Formula & Space group & Theory & Result \\
\hline
Ga₃AsN₂ & Cmc2₁, no. 36 & hybrid DFT (HSE06) & volume of the conventional unit cell 345.0 Å³; number of formula units Z 4 \\
PrH₃ & C2/m, no. 12 & DFT (PBEsol) & volume of the conventional unit cell (40 atoms) 402.4 Å³ \\